Calculated properties

Mobile holes (h⁺) in orthorhombic Ca3Al2Si2 [Immm, #71] was studied in HSE06 + spin-orbit coupling, where its absolute Seebeck coefficient S(T = 900 K) at doping level N = 1e+18 cm⁻³ equals -2 μV/K, its absolute Seebeck coefficient S(T = 900 K) at doping level N = 1e+19 cm⁻³ equals -2 μV/K and its absolute Seebeck coefficient S(T = 900 K) at doping level N = 1e+21 cm⁻³ equals -6 μV/K.

orthorhombic HfTaW6S12Se4 [Imm2, #44] (2 GPa) was studied in MGGAC, where its mean density of states in a window of roughly ±0.4 eV centred on E_F equals 0.157 states/eV per atom.